DFT results

We ran HSE06 on the (11-20) surface plane of RbLiRuF6 (space group P312) (7.9 Å thick) and found that its net magnetic moment μ is 0.4 μB per atom.
We ran r²SCAN+rVV10 on P21/c La2Si2O7(011) on R-3m SrCN2(01-12) and found that its separation work is 0.94 J/m^2, its closest atomic contact across the interface is 2.49 angstrom and its interfacial dipole energy is 0.24 eV.
We ran r2SCAN on Ag3In(IO3)6 (space group P-1) and found that its r2SCAN gap without SOC is 2.58 eV.
We ran r²SCAN with HSE06 band edges on a vacancy on the Mo sublattice (V_Mo) in Sr2ZnMoO6 (space group I4/m) (in the growth environment that most promotes this defect) and found that its formation energy in the -4 charge state with the Fermi level at the valence band maximum is 15.46 eV, its formation energy in the -5 charge state with the Fermi level at the valence band maximum is 17.58 eV and its formation energy in the -6 charge state with the Fermi level at the valence band maximum is 19.80 eV.
When CuGaSe2 (copper gallium selenide) (space group I-42m) is calculated with PET-MAD-S 1.6 (machine-learned potential), the enthalpy of formation is -0.5 eV per atom. In the lab, CuGaSe2 (I-42d) shows a formation enthalpy of -316.6 kJ/mol, or -0.8203 eV/atom.
When K4ZrS4 (space group P-1) is calculated with r²SCAN+rVV10, the ΔE_hull is 0.0 meV atom⁻¹, the atomisation energy per atom is 4.05 eV per atom and the crystallographic density D_x is 2.18 g/cm3.
When a vacancy on the Sr sublattice (V_Sr) in double perovskite Sr2MgUO6 is calculated with r²SCAN with HSE06 band edges, the number of unpaired electrons in the +3 charge state is 1, the number of unpaired electrons in the +2 charge state is 0.00, the number of unpaired electrons in the +1 charge state is 1, the number of unpaired electrons in the -1 charge state is 1 and the number of unpaired electrons in the -2 charge state is 0.00.
When VSnPtS6 (space group Cm) is calculated with vdW-DF-cx, the net magnetic moment μ is 0.1 μB per atom.
When Mo2W2S7Te (space group P3m1) is calculated with rev-vdW-DF2, the hole effective mass (harmonic mean over directions) is 1.227 mₑ.
When SiSeS (space group C2/m) is calculated with HSE06, the calculated band-gap energy is 3.1 eV.
When substitutional Al on the Mg site (Al_Mg) in Mg3BiN (space group Pm-3m) is calculated with HSE06, the donor level (+/0) above E_v is 1.26 eV and the donor level (+/0) below E_c is 0.00 eV.
When YPd4Ag (space group F-43m) is calculated with r2SCAN, the enthalpy of formation is -0.6 eV per atom.
We ran r²SCAN with HSE06 band edges on substitutional Al on the Mg site (Al_Mg) in MgBeSi2P4 (space group I-4) (in the growth environment that most promotes this defect) and found that its energy of defect formation with the Fermi level at the gap centre is -0.58 eV.
We ran HSE06 on Tl3La(BO3)4 (space group R32) and found that its calculated band-gap energy is 3.1 eV.
When Li3Y3PaS8 (space group R-3m) is calculated with r2SCAN, the absolute difference between majority- and minority-spin VBM energies is 2.25 eV and the energy of the other spin channel's band edge above the conduction band minimum is 0.09 eV.
We ran r2SCAN on L21 Ru2MnGa and found that its calculated band-gap energy is 0.0 eV.
When Sr4MnN4 (space group P-1) is calculated with r2SCAN (remark: With all its spins parallel, the crystal lies 42 meV per spin above this order in r2SCAN, which is far more than in the model. So its spins don't follow the model, and none of these values can be relied on), the T_MFA is 40 K, the T_CW is 12 K and the bandwidth of spin-wave excitations is 22 meV.
When Cu7P12S9Cl7 (space group P63mc) is calculated with r2SCAN, the ΔE_hull is 1 meV atom⁻¹, the atomisation energy per atom is 3.39 eV per atom and the crystallographic density D_x is 3.01 g/cm3.
When RbYTe2 (space group P63/mmc) is calculated with HSE06, the calculated band-gap energy is 2.1 eV.
When Sr2Ga2Ge (space group C2/m) is calculated with r2SCAN, the nearest-neighbour spacing d(Ga–Ga) is 2.40 angstrom, the shortest Ga–Ge bond length is 2.51 angstrom, the shortest Sr–Ga bond length is 3.24 angstrom and the shortest Sr–Ge bond length is 3.29 angstrom.
We ran r²SCAN+rVV10 on tetragonal TiAl3(001) on spinel ZnRh2O4(100) and found that its closest atomic contact across the interface is 1.81 angstrom and its interfacial dipole energy is -0.690 eV.
We ran PBEsol on ordered Rb0.5K1.5O (space group P-4m2) and found that its lowest Γ-point phonon frequency excluding acoustic modes (imaginary reported as negative) is 41.43 cm-1, its average electronic part of the relative permittivity is 3.312 and its isotropically averaged refractive index n(λ → ∞) is 1.820.
When C8H12N2O3 (space group P21) is calculated with r²SCAN+rVV10, the C 2p PDOS per atom integrated over occupied states is 2.6, the C 2p-band center vs. VBM (occupied states) is -5.16 eV, the H 1s PDOS per atom integrated over occupied states is 0.7, the H 1s-band center vs. VBM (occupied states) is -5.43 eV, the O 2p PDOS per atom integrated over occupied states is 4.7 and the O 2p-band center vs. VBM (occupied states) is -2.97 eV.
When Te vacancy in trigonal Te (space group P3121) is calculated with r²SCAN+rVV10 with HSE06 band edges (remark: further charges may be stable), the ZPL energy for electron capture by the 0 charge state is 0.36 eV, the structural relaxation energy after a defect of charge 0 captures an electron is 0.31 eV, the average phonon energy for electron capture in charge state 0 is 10 meV, the Huang–Rhys factor (lower bound) for electron capture in the 0 charge state is 31.0 and the classical barrier for nonradiative electron capture in the 0 charge state is 0.00 eV.
We ran r2SCAN on Bi2Cu5B4O14 (space group P-1) (remark: without LO-TO splitting) and found that its top zone-centre optical mode is 1400 cm-1.
When FeTaNbO6 (space group P42nm) is calculated with r²SCAN+U, the m_n* parallel to the (001) plane is 2.8 mₑ and the c-axis electron effective mass is 1.1 mₑ.
We ran r²SCAN + SOC on Zr4Fe3Rh (space group Pmmm) and found that its spin-only magnetisation is 0.17 T.
When Ra2HgO2Br2 (space group C2/m) is calculated with r²SCAN+rVV10, the CBM effective mass is 0.45 mₑ.
We ran r2SCAN on La8In3Ga (space group Cmc21) and found that its plasma frequency is 1.47 eV, its Fermi-surface rms average of v_F is 1.64 ×10⁵ m/s, its λ × ρ_0 is 40.5 ×10⁻¹⁶ Ω m², its lowest free-carrier plasma energy is 1.40 eV, its maximum plasma energy ħω_p is 1.52 eV and its resistivity–mean free path product along the best axis is 37.3 ×10⁻¹⁶ Ω m².
When Rh2FeAl (space group P4/mmm) is calculated with HSEsol, the calculated band-gap energy is 0.0 eV.
We ran r2SCAN on Ba2PrRuO6 (space group C2/m) (remark: without LO-TO splitting) and found that its top zone-centre optical mode is 752 cm-1.
When Nb6PtGa (space group Pm-3) is calculated with r2SCAN, the elastic stiffness C11 is 342 GPa, the elastic stiffness C12 is 121 GPa and the elastic stiffness C44 is 65.9 GPa.